Simulation summary

At the r2SCAN+rVV10 shifted to the HSE06 gap level, C₈H₅BF₃IO₄ (P1̄, #2) shows a refractive index at 589 nm (at 24° from b) of 1.51, a refractive index at 589 nm (at 49° from c) of 1.95 and a refractive index at 589 nm (at 42° from c) of 1.98. At the r2SCAN+rVV10 shifted to the HSE06 gap level, AgPd3Cl8 (C2/m) shows a refractive index at long wavelengths of 2.40, an electronic permittivity of 5.77, a birefringence at long wavelengths of 1.100, a birefringence at 589 nm of 0.988, an onset of direct absorption at 1 per μm of 1.66 eV and a calculated onset above band gap of 0.25 eV. At the DFT-r2SCAN level, Fe₅SiB₂ (I4/mcm, #140) shows a formation energy of -0.27 eV per atom. At the r2SCAN+rVV10 level, SrZn₄Te₅ (P3m1, #156) shows a calculated band gap of 1.22 eV. At the DFT-r2SCAN level, Ni₆ZnGa (P4/mmm, #123) shows a width of hyperbolic range of 0.00 eV and a mean interband ε2 from 800 to 2500 nm of 52. At the rVV10 level, GaBr₂I (P1̄, #2) (pressurized to 8 GPa) shows a lowest optical phonon at the zone centre (negative if imaginary) of 40.82 cm⁻¹. According to DFT-r2SCAN, Ca₅Sn₃O (I4/mcm, #140) has an electrons per atom (filled shells, Sn 5s) of 1.7, a band centre from the Fermi level (filled shells, Sn 5s) of -6.66 eV, an electrons per atom (filled shells, Sn 5p) of 3.9, a band centre from the Fermi level (filled shells, Sn 5p) of -1.19 eV, an electrons per atom (filled shells, O 2p) of 5.4 and a band centre from the Fermi level (filled shells, O 2p) of -3.65 eV. According to DFT-r2SCAN, Ni₉In₂Sb (P4/mmm, #123) has a resistivity times mean free path along worst axis of 69.0 ×10⁻¹⁶ Ω m². According to r2SCAN+rVV10, InGa₄I₅ (Immm, #71) has a distance to the next valence band of 0.33 eV. According to DFT-r2SCAN, Sr2Y2Ge2O (I4/mmm) has a mean Bader basin volume (Sr) of 21.9 Å³, a mean Bader basin volume (Y) of 15.7 Å³, a mean Bader basin volume (Ge) of 44.4 Å³ and a mean Bader basin volume (O) of 14.3 Å³. At the r2SCAN+rVV10 level, Pc Ag2ZnSiS4(010) on C2/c BiVO4(110), fit 2 shows a work of separation of 0.506 J/m², a shortest distance across of 1.97 Å and an interface dipole of 1.11 eV. According to DFT-r2SCAN, SrFeAsO (Pm, #6) has a volume of 17.8 Å³ per atom. At the r2SCAN+rVV10 level, B₂TeS₂ (Cmcm, #63) shows a net magnetic moment of 0.00 μB per atom. According to DFT-r2SCAN, zincblende aluminum monophosphide (F4̄3m, #216) has a Frohlich mass (hole) of 0.74 m_e and a Frohlich mass (electron) of 0.35 m_e. According to DFT-r2SCAN, BaPtIn (C2/m, #12) has a volume of 29.2 Å³ per atom. According to PBEsol+U, Gd₄O₄SeS (C2/m, #12) has a largest spin moment on one atom of 6.852 μB. At the r2SCAN+rVV10 level, amorphous Sn57Zn43 oxide (remark: a learned potential made the glass) shows a harmonic heat capacity (100 K) of 0.179 J/(g K), a harmonic heat capacity (150 K) of 0.262 J/(g K), a harmonic heat capacity (200 K) of 0.327 J/(g K), a harmonic heat capacity (250 K) of 0.374 J/(g K), a harmonic heat capacity (300 K) of 0.409 J/(g K) and a harmonic heat capacity (400 K) of 0.453 J/(g K). At the MACE-MPA-0 (machine-learned potential) level, CdMg3S4 (Pmm2) shows a volume of 23.9 Å³ per atom. According to r2SCAN with HSE06 band edges, a Pd vacancy in palladium(II) selenate (PdSeO₄) (C2/c, #15) (host decomposition products as atomic reservoirs) (remark: further charges may be stable) has a formation energy with Fermi level at valence band top (charge -1) of 2.83 eV and a formation energy with Fermi level at valence band top (charge -2) of 4.91 eV. According to DFT-HSE06, GaAlSe₃ (R32, #155) (lattice parameters set to GaAlS₃ values) has a calculated band gap of 1.41 eV. According to r2SCAN+rVV10, Zr(101̄0) grown on Ba₄As₂O(001) (remark: this method failed a lab check: work of separation) has a work of separation of 1.64 J/m². According to SCAN+rVV10, CaCoOS (Cmc21) (+4.5% shear strain between [010] and [100]) has a calculated band gap of 1.30 eV. According to DFT-r2SCAN, Ca₂Au₃Zn₆ (P6̄2m, #189) has a mean Bader charge (Ca) of 1.46 e, a mean Bader charge (Au) of -1.21 e and a mean Bader charge (Zn) of 0.12 e. According to DFT-r2SCAN, Ti₆PdAs₂ (P6̄2m, #189) has a mean Bader basin volume (Ti) of 12.3 Å³, a mean Bader basin volume (Pd) of 24.6 Å³ and a mean Bader basin volume (As) of 23.9 Å³.